ZrPtSi (space group Pnma) by DFT (r2SCAN) → EFG tensor eigenvalue Vzz for Zr -4.05 ×10²¹ V/m², electric field gradient asymmetry η at the zirconium nucleus 0.06, absolute value of the nuclear quadrupole coupling constant of zirconium 17.2 MHz, highest zero-field quadrupole resonance frequency of the Zr nuclei 5.17 MHz, EFG tensor eigenvalue Vzz for Si 1.92 ×10²¹ V/m², electric field gradient asymmetry η at the silicon nucleus 0.02
Rb2PbNpBr8 (space group P2/m) by r²SCAN+U → EFG tensor eigenvalue Vzz for Rb -3.49 ×10²¹ V/m², electric field gradient asymmetry η at the rubidium nucleus 0.45, absolute value of the nuclear quadrupole coupling constant of rubidium 11.3 MHz, highest zero-field quadrupole resonance frequency of the Rb nuclei 5.83 MHz, EFG tensor eigenvalue Vzz for Pb -36.7 ×10²¹ V/m², electric field gradient asymmetry η at the lead nucleus 0.26
RbTlF4 (space group Pbcm) by DFT (r2SCAN) → EFG tensor eigenvalue Vzz for Rb 2.90 ×10²¹ V/m², electric field gradient asymmetry η at the rubidium nucleus 0.47, absolute value of the nuclear quadrupole coupling constant of rubidium 9.36 MHz, highest zero-field quadrupole resonance frequency of the Rb nuclei 4.85 MHz, EFG tensor eigenvalue Vzz for Tl -27.5 ×10²¹ V/m², electric field gradient asymmetry η at the thallium nucleus 0.14
Ba8RhPd3 (space group C222) by DFT (r2SCAN) → EFG tensor eigenvalue Vzz for Rh 0.84 ×10²¹ V/m², electric field gradient asymmetry η at the rhodium nucleus 0.11
La2Ru2Ga2B (space group C2/m) by DFT (r2SCAN) → EFG tensor eigenvalue Vzz for B -1.63 ×10²¹ V/m², electric field gradient asymmetry η at the boron nucleus 0.21, absolute value of the nuclear quadrupole coupling constant of boron 1.60 MHz, highest zero-field quadrupole resonance frequency of the B nuclei 0.807 MHz
LaMgNiFeO6 (space group Pc) by r²SCAN+U → EFG tensor eigenvalue Vzz for La -11.7 ×10²¹ V/m², electric field gradient asymmetry η at the lanthanum nucleus 0.14, absolute value of the nuclear quadrupole coupling constant of lanthanum 58.5 MHz, highest zero-field quadrupole resonance frequency of the La nuclei 12.5 MHz, EFG tensor eigenvalue Vzz for Mg 0.73 ×10²¹ V/m², electric field gradient asymmetry η at the magnesium nucleus 0.35
Cs2CdCrCl6 (space group I4/mmm) by r²SCAN+U+rVV10 → EFG tensor eigenvalue Vzz for Cr -6.18 ×10²¹ V/m², electric field gradient asymmetry η at the chromium nucleus 0.00, absolute value of the nuclear quadrupole coupling constant of chromium 22.4 MHz, highest zero-field quadrupole resonance frequency of the Cr nuclei 11.2 MHz
Ca3Rh2In3 (space group P-62m) by DFT (r2SCAN) → EFG tensor eigenvalue Vzz for In 9.92 ×10²¹ V/m², electric field gradient asymmetry η at the indium nucleus 1, absolute value of the nuclear quadrupole coupling constant of indium 185 MHz, highest zero-field quadrupole resonance frequency of the In nuclei 28.2 MHz